Calculated properties

NpAs2 (space group #129)
functional: DFT-r2SCAN
mean Bader atomic volume of neptunium: 19.6 Å^3
mean Bader atomic volume of arsenic: 23.1 Å^3

Sn2PtSe6 (space group P-31m), +1.5% biaxial strain in the (0001) plane, other dimensions held
functional: DFT (LDA)
lowest optical phonon frequency at Γ (imaginary shown as negative): 52.87 cm⁻¹

C10H6As4Te4 (space group #69)
functional: rVV10
lowest optical phonon frequency at Γ (imaginary shown as negative): -90.42 cm⁻¹

La2Sr2O5 (space group #64), electron transport
functional: HSE06 + SOC
Seebeck coefficient S at T = 300 K and doping concentration 1e+18 cm⁻³: -539 μV K⁻¹
Seebeck coefficient S at T = 300 K and doping concentration 1e+19 cm⁻³: -342 μV K⁻¹
Seebeck coefficient S at T = 300 K and doping concentration 1e+20 cm⁻³: -158 μV K⁻¹
Seebeck coefficient S at T = 300 K and doping concentration 1e+21 cm⁻³: -38 μV K⁻¹

Al6PdNi5 (space group #65)
functional: DFT-r2SCAN
density of states at the Fermi energy: 0.38 per eV per atom

β-NaFeO2-type ZnGeN2, interstitial Ge
functional: r2SCAN with HSE06 band edges
remark: further charges may be stable
E(0/1−) - E_VBM: 3.14 eV
E_CBM - E(0/1−): 0.11 eV

Bi2LuO4Br (space group #123), 300 K
functional: DFT-r2SCAN
phonon frequency below which 50% of the heat is carried: 57 cm⁻¹
phonon frequency below which 90% of the heat is carried: 294 cm⁻¹

Be2Pr2GeO7 (space group #113), (101) slab, outermost layer Pr, subsurface 2 O, from the bulk band edges
functional: DFT-HSE06
remark: 4f levels left out
surface IP: 6.87 eV